Simulation summary

Compound; Space group; Theory; Result
SrNi2Ge2; I4/mmm; SG4; "volume of the conventional unit cell 173.0 Å³; number of formula units Z 2"
SnPb4Te5; C2/m, no. 12; HSE06; "volume of the conventional unit cell 682.0 Å³; number of formula units Z 2"
B2AlN3; I-4m2, no. 119; PET-OMat-S (machine-learned potential); cell volume V (12 atoms) 88.57 Å³
ZnLaSi; I41md, no. 109; HSE03; "unit cell volume 271.3 Å³; number of formula units Z 4; volume per atom 22.61 Å³"
Zn5SrP4; P-3m1, no. 164; MACE-MPA-0 (machine-learned potential); "cell volume V 191.2 Å³; number of atoms in the cell 10"
DyCsTe4; P4/nbm, no. 125; r2SCAN+rVV10; conventional cell volume (Z = 2) 441.8 Å³
NbAl2; Fm-3m; PBEsol; "cell volume V 240.4 Å³; number of formula units Z 4"
FeCr5; Cmmm, no. 65; r2SCAN; "unit cell volume (Z = 2) 150.1 Å³; volume per atom 12.51 Å³"
Bi2Ni2ZrMg; P-4m2, no. 115; r2SCAN+rVV10; "unit cell volume 119.0 Å³; number of atoms in the cell 6"
Bi3LaO4I4; Amm2, no. 38; vdW-DF3-opt2; unit cell volume (Z = 2) 598.8 Å³
Sr(BrO3)2; Cc; r2SCAN; "volume of the unit cell 574.2 Å³; number of atoms in the cell 36"
W2TiN3; I4/mmm, no. 139; PBEsol; "cell volume 120.4 Å³; number of formula units Z 2"
Fe3Co4Sb; P4/mmm; r2SCAN; "unit cell volume 100.1 Å³; number of formula units Z 1"
sigma-Ta2Al; P42/mnm; PBEsol; volume of the unit cell (Z = 10) 501.4 Å³
IrMoTa2; P4/mmm, no. 123; BEEF-vdW; "cell volume 66.79 Å³; number of atoms in the cell 4"
Al3Co3W2; P4mm, no. 99; PBEsol; volume of the unit cell (Z = 1) 103.5 Å³